Q: What does PET-OMat-S (machine-learned potential) give for tetragonal Au1 N1 Pt1 Sr2 in P4/mmm, tetragonal?
A: The unit cell volume (Z = 1) is 114.2 Å³.

Q: What does DFT-r2SCAN give for monoclinic Ag3 Ga1 Sr3 in C2/m, monoclinic?
A: The unit cell volume (28 atoms) is 808.9 Å³.

Task: estimate the DFT-HSE06 result for rhombohedral Cd3 Mg1 Se1 Te3 in R3m, rhombohedral.
Answer: unit cell volume (hexagonal axes, 24 atoms) 794.6 Å³

Q: What does OFR2 give for hexagonal As1 La1 Ni1 in P6_3/mmc, hexagonal?
A: The unit cell volume is 120.2 Å³ and the number of formula units Z is 2.

Task: estimate the DFT-PBEsol result for monoclinic Ge1 Si1 in Cm, monoclinic.
Answer: unit cell volume 554.3 Å³, number of formula units Z 12 and volume per atom 23.09 Å³

Task: estimate the PET-OMat-S (machine-learned potential) result for tetragonal Ag1 Al2 Pd1 in P4/mmm, tetragonal.
Answer: unit cell volume 62.04 Å³ and number of atoms in the cell 4

Q: What does DFT-r2SCAN give for Cu4Ge2SeSTe4 in Cm?
A: The unit cell volume (24 atoms) is 585.4 Å³.

Task: estimate the DFT-r2SCAN result for monoclinic In1 N2 Sc1 in C2/m, monoclinic.
Answer: unit cell volume 192.3 Å³ and number of formula units Z 4

Task: estimate the DFT-PBEsol result for face-centered cubic Hf.
Answer: unit cell volume 86.04 Å³ and number of atoms in the cell 4

Q: What does DFT-r2SCAN give for Ca3ScSe4 in P4/mmm?
A: The unit cell volume is 195.6 Å³ and the number of formula units Z is 1.

Task: estimate the PET-OMat-S (machine-learned potential) result for tetragonal Ag1 Pd2 Sc1 in P4/mmm, tetragonal.
Answer: unit cell volume 66.71 Å³ and number of formula units Z 1

Q: What does DFT-r2SCAN give for orthorhombic Cd2 Mg3 S3 Se2 in Imm2, orthorhombic?
A: The unit cell volume is 501.4 Å³ and the number of atoms in the cell is 20.

Task: estimate the r2SCAN+rVV10 result for orthorhombic As4 Sr3 in Fdd2, orthorhombic.
Answer: unit cell volume (Z = 8) 1584 Å³

Q: What does DFT-r2SCAN give for cubic K1 La1 O6 Ra1 W1 in F-43m, cubic?
A: The unit cell volume (Z = 4) is 642.4 Å³ and the volume per atom is 16.06 Å³.

Q: What does DFT-HSE06 give for rhombohedral Mg1 O3 Zr1 in R-3, rhombohedral?
A: The unit cell volume (hexagonal axes, 30 atoms) is 347.1 Å³ and the volume per atom is 11.57 Å³.

Task: estimate the LAK result for rock-salt ScSe.
Answer: unit cell volume (Z = 4) 168.9 Å³